Within r2SCAN, Sr3CoN3 in P63/m is found to have a mean phonon frequency (Sr) of 132 cm-1, a mean phonon frequency (Co) of 249 cm-1 and a mean phonon frequency (N) of 394 cm-1.

Within r2SCAN, CaBiSbO6 in P-31c is found to have a mean phonon frequency (Ca) of 196 cm-1, a mean phonon frequency (Bi) of 157 cm-1, a mean phonon frequency (Sb) of 231 cm-1 and a mean phonon frequency (O) of 438 cm-1.

SrZr(BO3)2 in R-3 was studied in r2SCAN, where its mean phonon frequency (Sr) equals 121 cm-1, its mean phonon frequency (Zr) equals 223 cm-1, its mean phonon frequency (B) equals 897 cm-1 and its mean phonon frequency (O) equals 484 cm-1.

Pr4O4(PO4)Cl in Pmn21 was studied in r2SCAN, where its mean phonon frequency (Pr) equals 145 cm-1, its mean phonon frequency (P) equals 636 cm-1, its mean phonon frequency (O) equals 445 cm-1 and its mean phonon frequency (Cl) equals 101 cm-1.

Within r2SCAN, Ag3Hf2F14 in P-1 is found to have a mean phonon frequency (Ag) of 152 cm-1, a mean phonon frequency (Hf) of 167 cm-1 and a mean phonon frequency (F) of 281 cm-1.

K2Na4Be2O5 in P42/mnm was studied in r2SCAN, where its mean phonon frequency (K) equals 142 cm-1, its mean phonon frequency (Na) equals 214 cm-1, its mean phonon frequency (Be) equals 712 cm-1 and its mean phonon frequency (O) equals 380 cm-1.

Within r2SCAN+U, BaFe2(P2O7)2 in P-1 is found to have a mean phonon frequency (Ba) of 85 cm-1, a mean phonon frequency (Fe) of 255 cm-1, a mean phonon frequency (P) of 642 cm-1 and a mean phonon frequency (O) of 521 cm-1.

tetragonal TmAgTe2 was studied in r2SCAN+rVV10, where its mean phonon frequency (Ag) equals 71 cm-1, its mean phonon frequency (Tm) equals 91 cm-1 and its mean phonon frequency (Te) equals 108 cm-1.